First-principles data

PBE run on Ge3C (Cm) finished: volume of the conventional unit cell (24 atoms) = 423.6 Å³, volume per atom = 17.65 Å³
AM05 run on scheelite-type potassium perruthenate finished: volume of the conventional unit cell (Z = 4) = 422.9 Å³